Computed values

compound & symmetry & case & functional & remark & result \\
\hline
LaPd2Au & Pmma & (001) surface, 20.5 Å film & PBEsol & - & density of states within about 0.2 eV of the Fermi level 0.389 states/eV per atom \\
NbVW & P-3m1 & - & r2SCAN+SOC & - & density of states within about 0.2 eV of the Fermi level 1.106 states/eV per atom \\
lanthanum zirconium cobalt silicide (LaZrCo$_2$Si$_2$) & #164 & -2% biaxial strain in the (0001) plane & OFR2 & - & density of states within about 0.2 eV of the Fermi level 0.846 states/eV per atom \\
scandium platinum aluminum silicide (Sc$_2$Pt$_4$AlSi) & #38 & (010) surface plane, 5.3 Å film & PBEsol & doubtful & density of states within about 0.2 eV of the Fermi level 0.584 states/eV per atom \\
barium aluminum carbide (BaAl$_2$C$_2$) & #164 & on the lattice of SrAl2C2 & PBEsol & - & density of states within about 0.2 eV of the Fermi level 0.223 states/eV per atom \\
La$_3$Pt$_2$Cu$_4$ intermetallic & - & slab cut parallel to the (001) plane, about 8 Å thick ({10-11} on the underlying hexagonal axes) & vdW-DF & - & density of states within about 0.2 eV of the Fermi level 0.695 states/eV per atom \\
barium niobium boride (BaNbB$_4$) & #191 & on the lattice of CaNbB4 & LDA & - & density of states within about 0.2 eV of the Fermi level 0.334 states/eV per atom \\
hcp magnesium & - & -3.6% uniaxial strain along [11-20] & PBEsol & - & density of states within about 0.2 eV of the Fermi level 0.398 states/eV per atom; mean Fermi velocity 9.445 10⁵ m/s; Drude plasma energy (mean over directions) 7.733 eV; resistivity times mean free path, ρλ (mean over directions) 9.460 10⁻¹⁶ Ω m²; uniaxial stress, positive in tension -1.790 GPa \\
IrAl$_8$ intermetallic & #139 & -2.25% biaxial strain in the (110) plane, other dimensions held & TASK & - & density of states within about 0.2 eV of the Fermi level 0.372 states/eV per atom \\
Co3 Ge1 Ni1 Si3 & #146 & - & LDA & - & density of states within about 0.2 eV of the Fermi level 0.394 states/eV per atom \\
CaCu2P2 & I4/mmm & - & HSE06 & - & density of states within about 0.2 eV of the Fermi level 0.123 states/eV per atom \\
CoIr$_3$ intermetallic & #139 & - & HSE06 & - & density of states within about 0.2 eV of the Fermi level 0.533 states/eV per atom; spin polarisation near the Fermi level -16.74 %; largest spin moment on one atom 2.266 μB \\
titanium iridium germanide (TiIrGe) & #187 & - & HSE06 & - & density of states within about 0.2 eV of the Fermi level 0.493 states/eV per atom; mean Fermi velocity 5.688 10⁵ m/s; shear modulus (Hill average) 88.17 GPa; Young's modulus (Hill average) 233.3 GPa; elastic constant C11 405.1 GPa; elastic constant C12 238.8 GPa \\
N2 Sc4 Se1 Sn1 & #187 & - & LDA & - & density of states within about 0.2 eV of the Fermi level 0.349 states/eV per atom \\
titanium tungsten vanadium carbide (TiWVC$_3$) & #156 & -0.5% biaxial strain in the (10-10) plane & PBEsol+SOC & - & density of states within about 0.2 eV of the Fermi level 0.477 states/eV per atom \\
Co1 Ge2 Pd1 Si2 & #166 & on the lattice of RuPdGe2Si2 & PBEsol & - & density of states within about 0.2 eV of the Fermi level 0.314 states/eV per atom \\